Computed values

| formula | space group | system | functional | remark | result |
|---|---|---|---|---|---|
| PdTe2Br6 | P-1 | - | rVV10 | - | maximum first-shell bond length around tellurium 2.618 Å |
| Zn5NiO6 | C2/m | - | r²SCAN | - | D_calc 6.936 g/cc; average nearest-neighbor distance ⟨dNN⟩ 2.113 Å; length of lattice vector a 5.208 Å; lattice parameter b 9.018 Å; c-axis lattice parameter 5.208 Å; angle between the a and c axes of the conventional cell 109.5 deg |
| Ta2RhSe6 | C2/m | - | r2SCAN+rVV10 | metallic, and in good metals electrons carry most of the heat | Pugh's ratio B/G 1.86; vl 2.95 km/s; shear wave velocity 1.65 km/s; Debye-averaged speed of sound 1.83 km/s; θD 194 K; lower limit of lattice thermal conductivity 0.44 W m⁻¹ K⁻¹ |
| zinc-blende SiC | - | substitutional Ge on the C site, at the allowed chemical potentials that minimize its formation energy | r2SCAN with HSE06 band edges | further charges may be stable | ΔHf (EF = E_VBM + Eg/2) 4.19 eV |
| CoFeCl4 | P-42c | - | r2SCAN+U+rVV10 | - | average Bader volume of Co 12.8 Å³; average Bader volume of Fe 13.4 Å³; average Bader volume of Cl 30.3 Å³ |
| LiMoS2 | P-1 | - | HSE06+SOC | - | S (undoped, τ ∝ 1/DOS, 900 K) -627 μV/K |
| WTl2Br6 | Fm-3m | under biaxial strain of -1% in the (111) plane | PET-OMat-S (machine-learned potential) | - | volume per atom 33.5 Å^3/atom |
| RuTbSi | Pnma | - | r²SCAN | - | principal EFG component Vzz at the Ru site 7.62 ×10²¹ V/m²; ηQ(Ru) 0.12; modulus of the ruthenium nuclear quadrupole coupling e²Qq/h 84.7 MHz; max. NQR freq. (Ru) 25.4 MHz; principal EFG component Vzz at the Si site 2.14 ×10²¹ V/m²; ηQ(Si) 0.63 |
| ordered K0.5Na0.5VO3 | C2/c | - | r²SCAN | - | formation energy -2.54 eV atom⁻¹ |
| Mn3B | Cmcm | - | r²SCAN | - | d ln M/d ln V 1.36; bulk modulus (K) 112 GPa |
| IrLa2O6 | P21/c | - | r²SCAN | - | D_calc 7.12 g/cc; formation energy with respect to competing phases -31 meV/atom; atomisation energy per atom 6.03 eV atom⁻¹ |
| AgLiNa2Cl4 | Imma | - | r²SCAN | - | me* 0.41 m₀ |
| BeAg2SiSe4 | I-4 | - | r²SCAN | - | second-order elastic constant C11 88.0 GPa; second-order elastic constant C12 53.3 GPa; second-order elastic constant C13 52.9 GPa; second-order elastic constant C33 71.0 GPa; second-order elastic constant C44 19.5 GPa; second-order elastic constant C66 30.7 GPa |
| ReFeP | - | (010) film, about 8 Å thick | PBEsol+DMFT | - | largest lasting magnetic moment of any d shell in the paramagnetic regime 1.222 μ_B; highest instantaneous on-site magnetic moment of the d electrons 2.039 μ_B; quasiparticle mass enhancement 1.910 |
| C8H6BrNS2 | P21 | - | r2SCAN+rVV10 | - | energy above the convex hull 262 meV/atom; atomisation energy per atom 4.87 eV atom⁻¹; D_calc 1.98 g/cc |
| Al2Ni2PtCoMn2 | P-4m2 | substitutional Mo on the Mn site, 1 of 8 replaced | PBEsol | - | N(E) within ~0.4 eV of EF 0.582 states/eV per atom; DOS spin polarization near EF 6.17 %; total magnetization of the cell 28.92 μ_B; max. atomic spin moment ms 3.307 μ_B |